Y3Fe2Al3O12 in Ia-3d was studied in r2SCAN+U, where its energy above the ground-state hull equals 5 meV atom⁻¹ and its mass per unit volume equals 4.77 g/cm3.
Within r²SCAN, crystalline V3TiN4 on top of ZrO2 (remark: a learned potential made the glass) is found to have a vacuum WF of the gate electrode with the dielectric removed of 3.110 eV and an unrelaxed work of adhesion of 1.990 J m⁻².
Within r2SCAN with HSE06 band edges, Yb on GaP(110) (remark: this method failed a lab check: a barrier's change between two contacts on one III–V crystal; this method failed a lab check: a barrier's change between two nitrides or other such compounds on Si or Ge) is found to have a ΦBn of 1.07 eV and a ΦBp of 1.17 eV.
KAlMo2O8 in P-3m1 was studied in r²SCAN, where its magnetic moment equals 0.00 μ_B/atom.
Within r2SCAN+rVV10 with HSE06 band edges, an Al-site vacancy in GaAlTe3 in Cc (remark: further charges may be stable) is found to have a (-/2-) CTL above the VBM of 1.01 eV, a (-/2-) CTL below the CBM of 0.40 eV, a (2-/3-) CTL above the VBM of 1.25 eV and a (2-/3-) CTL below the CBM of 0.15 eV.
Within r2SCAN with spin–orbit coupling, BaSi7P10 in P1 (remark: The undoped crystal's own electrons and holes change the coefficient by 10 μV/K or more up to 10¹⁸ per cm³ at 900 K, and the second set's often at heavier doping and lower temperature too. Those values hang on the gap, and on giving electrons and holes the same relaxation time. r2SCAN usually makes a gap too narrow. HSE06 gives these bands a gap of 1.38 eV) is found to have an intrinsic electrical conductivity in the most conductive direction divided by the relaxation time at 600 K of 0.00074 ×10¹⁸ per Ω m s, an intrinsic electrical conductivity in the most conductive direction divided by the relaxation time at 900 K of 0.033 ×10¹⁸ per Ω m s, an undoped conductivity-to-relaxation-time ratio in the second most conductive principal direction at 600 K of 0.00042 ×10¹⁸ per Ω m s, an undoped conductivity-to-relaxation-time ratio in the second most conductive principal direction at 900 K of 0.020 ×10¹⁸ per Ω m s, a σ/τ (no doping, third principal direction, T = 600 K) of 0.00031 ×10¹⁸ per Ω m s and a σ/τ (no doping, third principal direction, T = 900 K) of 0.018 ×10¹⁸ per Ω m s.
Within r²SCAN, Fe6BeSi in P-6m2 is found to have a magnetic moment of 1.79 μ_B/atom.
Within r2SCAN with spin–orbit coupling, (NH4)4(CO3)(HCO3)2·H2O in Fmm2 is found to have a magnitude of the valence-band spin splitting of 0.00 meV and a conduction-electron spin splitting of 0.00 meV.